ZrLaSiAlOx glass (Zr:La:Si:Al = 36:26:26:12) / r²SCAN+rVV10 (remark: a learned potential made the glass; this method failed its lab check; its conductivities tend to be low) / κAF at room temperature 0.777 W/m·K / α(300 K) 0.352 mm²/s
HfLuZrOx glass (Hf:Lu:Zr = 35:34:31) / r²SCAN+rVV10 (remark: a learned potential made the glass; this method failed its lab check; its conductivities tend to be low) / κAF at room temperature 0.812 W/m·K / α(300 K) 0.327 mm²/s
AlTiSiLaOx glass (Al:Ti:Si:La = 44:33:17:6) / r²SCAN+rVV10 (remark: a learned potential made the glass; this method failed its lab check; its conductivities tend to be low) / κAF at room temperature 1.09 W/m·K / α(300 K) 0.461 mm²/s
Ge–As–Sb–Te glass (22 at.% Ge, 29 at.% As, 10 at.% Sb and 39 at.% Te) / r²SCAN+rVV10 (remark: a learned potential made the glass; this method failed its lab check; its conductivities tend to be low) / κAF at room temperature 0.147 W/m·K / α(300 K) 0.113 mm²/s
Si0.217C0.783:H glass (8 at.% H, mass density 2.715 g cm⁻³) / r²SCAN+rVV10 (remark: a learned potential made the glass; this method failed its lab check; its conductivities tend to be low) / κAF at room temperature 1.21 W/m·K / α(300 K) 0.591 mm²/s
silicon glass (mass density 2.332 g cm⁻³) / r²SCAN+rVV10 (remark: a learned potential made the glass; this method failed its lab check; its conductivities tend to be low) / κAF at room temperature 0.909 W/m·K / α(300 K) 0.542 mm²/s
HfAlZrNbOx glass (Hf:Al:Zr:Nb = 56:20:17:7) / r²SCAN+rVV10 (remark: a learned potential made the glass; this method failed its lab check; its conductivities tend to be low) / κAF at room temperature 0.844 W/m·K / α(300 K) 0.337 mm²/s
Hf-Al-O-N glass (cation ratio Hf:Al = 65:35, N/(N+O) = 0.5) / r²SCAN+rVV10 (remark: a learned potential made the glass; this method failed its lab check; its conductivities tend to be low) / κAF at room temperature 0.788 W/m·K / α(300 K) 0.321 mm²/s
aluminum yttrium scandium lanthanum oxide glass (Y/(Al+Y+Sc+La) = 0.28, Sc/(Al+Y+Sc+La) = 0.13, La/(Al+Y+Sc+La) = 0.09) / r²SCAN+rVV10 (remark: a learned potential made the glass; this method failed its lab check; its conductivities tend to be low) / κAF at room temperature 0.979 W/m·K / α(300 K) 0.416 mm²/s
C:H glass (26 at.% H, mass density 1.792 g cm⁻³) / r²SCAN+rVV10 (remark: a learned potential made the glass; this method failed its lab check; its conductivities tend to be low) / κAF at room temperature 1.08 W/m·K / α(300 K) 0.659 mm²/s
P–Te–Se glass (5 at.% P, 25 at.% Te and 70 at.% Se) / r²SCAN+rVV10 (remark: a learned potential made the glass; this method failed its lab check; its conductivities tend to be low) / κAF at room temperature 0.136 W/m·K / α(300 K) 0.109 mm²/s
Sb–Te–Se glass (24 at.% Sb, 44 at.% Te and 32 at.% Se) / r²SCAN+rVV10 (remark: a learned potential made the glass; this method failed its lab check; its conductivities tend to be low) / κAF at room temperature 0.153 W/m·K / α(300 K) 0.126 mm²/s
amorphous Si36H35N29 at 2.274 g/cm³ / r²SCAN+rVV10 (remark: a learned potential made the glass; this method failed its lab check; its conductivities tend to be low) / κAF at room temperature 0.773 W/m·K / α(300 K) 0.409 mm²/s
Ge–As–Te–S glass (12 at.% Ge, 30 at.% As, 26 at.% Te and 32 at.% S) / r²SCAN+rVV10 (remark: a learned potential made the glass; this method failed its lab check; its conductivities tend to be low) / κAF at room temperature 0.143 W/m·K / α(300 K) 0.109 mm²/s
Si-Ba-O-N glass (cation ratio Si:Ba = 90:10, N/(N+O) = 0.55) / r²SCAN+rVV10 (remark: a learned potential made the glass; this method failed its lab check; its conductivities tend to be low) / κAF at room temperature 0.986 W/m·K / α(300 K) 0.525 mm²/s
amorphous Si21Te79 / r²SCAN+rVV10 (remark: a learned potential made the glass; this method failed its lab check; its conductivities tend to be low) / κAF at room temperature 0.115 W/m·K / α(300 K) 0.106 mm²/s
amorphous Ge50Se38Te12 / r²SCAN+rVV10 (remark: a learned potential made the glass; this method failed its lab check; its conductivities tend to be low) / κAF at room temperature 0.198 W/m·K / α(300 K) 0.136 mm²/s
Hf-Lu-Si-O-N glass (cation ratio Hf:Lu:Si = 85:9:6, N/(N+O) = 0.5) / r²SCAN+rVV10 (remark: a learned potential made the glass; this method failed its lab check; its conductivities tend to be low) / κAF at room temperature 0.762 W/m·K / α(300 K) 0.319 mm²/s
Sb–P–Te glass (34 at.% Sb, 14 at.% P and 52 at.% Te) / r²SCAN+rVV10 (remark: a learned potential made the glass; this method failed its lab check; its conductivities tend to be low) / κAF at room temperature 0.165 W/m·K / α(300 K) 0.139 mm²/s
AlLaTiOx glass (Al:La:Ti = 61:25:14) / r²SCAN+rVV10 (remark: a learned potential made the glass; this method failed its lab check; its conductivities tend to be low) / κAF at room temperature 0.996 W/m·K / α(300 K) 0.431 mm²/s
Ge–Si–Te–S glass (5 at.% Ge, 15 at.% Si, 45 at.% Te and 35 at.% S) / r²SCAN+rVV10 (remark: a learned potential made the glass; the alloy has partly unmixed; this method failed its lab check; its conductivities tend to be low) / κAF at room temperature 0.129 W/m·K / α(300 K) 0.113 mm²/s
Ge–Sb–Se glass (21 at.% Ge, 6 at.% Sb and 73 at.% Se) / r²SCAN+rVV10 (remark: a learned potential made the glass; this method failed its lab check; its conductivities tend to be low) / κAF at room temperature 0.130 W/m·K / α(300 K) 0.102 mm²/s
amorphous Hf45Y28Al27 oxide / r²SCAN+rVV10 (remark: a learned potential made the glass; this method failed its lab check; its conductivities tend to be low) / κAF at room temperature 0.849 W/m·K / α(300 K) 0.346 mm²/s
SiPZnOx glass (Si:P:Zn = 62:20:18) / r²SCAN+rVV10 (remark: a learned potential made the glass; this method failed its lab check; its conductivities tend to be low) / κAF at room temperature 0.751 W/m·K / α(300 K) 0.416 mm²/s
amorphous Ti22Te78 oxide / r²SCAN+rVV10 (remark: a learned potential made the glass; this method failed its lab check; its conductivities tend to be low) / κAF at room temperature 0.604 W/m·K / α(300 K) 0.281 mm²/s
InAlSiOx glass (In:Al:Si = 88:6:6) / r²SCAN+rVV10 (remark: a learned potential made the glass; this method failed its lab check; its conductivities tend to be low) / κAF at room temperature 0.745 W/m·K / α(300 K) 0.305 mm²/s
AlMgZrOx glass (Al:Mg:Zr = 80:14:6) / r²SCAN+rVV10 (remark: a learned potential made the glass; this method failed its lab check; its conductivities tend to be low) / κAF at room temperature 1.42 W/m·K / α(300 K) 0.574 mm²/s